[hybrid DFT (HSE06)] amorphous Si2N2O, Ru on Si's site, mean over sites (remark: this method missed its lab check in oxides; a learned potential made the glass; only 1 of 6 sites gave a value): vertical charge transition level above the VBM, charge +1 to +2 = -1.13 eV, vertical defect level below E_c, charge state +1 to +2 = 5.75 eV